According to r²SCAN+rVV10, Ni4SnSb12 (Im-3) has a unit cell volume (Z = 2) of 782.7 Å³.
According to MACE-MPA-0 (machine-learned potential), rock-salt lead(II) selenide has a volume of the unit cell of 241.7 Å³, a number of formula units Z of 4 and a volume per atom of 30.22 Å³.
According to r2SCAN meta-GGA, Al2Si2O7 (C2/c) has a unit cell volume of 462.9 Å³ and a number of formula units Z of 4.
According to r²SCAN+rVV10, La2PdPtGa4Al8 (I4/mmm) has a volume of the conventional unit cell of 599.2 Å³ and a number of atoms in the cell of 32.
According to DFT-LDA, A15 trimolybdenum silicide (Pm-3n) has a unit cell volume (8 atoms) of 112.6 Å³ and a volume per atom of 14.08 Å³.
According to SevenNet-l3i5 (machine-learned potential), RuIr2 (P-3m1) has a cell volume V (3 atoms) of 42.99 Å³ and a volume per atom of 14.33 Å³.
According to r²SCAN+rVV10, Cd2SSe (P4/nmm) has a conventional cell volume (8 atoms) of 172.0 Å³.
According to optB88-vdW, RuAl2 (I4/mmm) has a unit cell volume of 85.66 Å³, a number of formula units Z of 2 and a volume per atom of 14.28 Å³.
According to r2SCAN meta-GGA, Mg12Zn7Al2 (Cmmm) has a unit-cell volume of 777.4 Å³ and a number of atoms in the cell of 42.
According to PET-MAD-S 1.6 (machine-learned potential), Sb4As2PNF2 (Cm) has a cell volume (Z = 2) of 459.5 Å³.
According to GGA-PBEsol, Mg4InGaBi2N8 (Pm) has a cell volume of 224.8 Å³, a number of formula units Z of 1 and a volume per atom of 14.05 Å³.
At the DFT-LDA level, ZnCd2Se3 (P3m1) shows a unit-cell volume of 306.6 Å³, a number of formula units Z of 2 and a volume per atom of 25.55 Å³.
According to r²SCAN+rVV10, Ag2In (Cmcm) has a unit cell volume (Z = 4) of 222.2 Å³ and a volume per atom of 18.51 Å³.
At the PET-OMAD-S (machine-learned potential) level, omeiite (OsAs2) shows a unit cell volume (Z = 2) of 101.3 Å³ and a volume per atom of 16.89 Å³.
According to GGA-PBEsol, NbMn4Co (F-43m) has a unit cell volume of 279.5 Å³ and a number of formula units Z of 4.
According to GGA-PBE, Zr2Bi (C2/m) has a cell volume (Z = 4) of 288.5 Å³.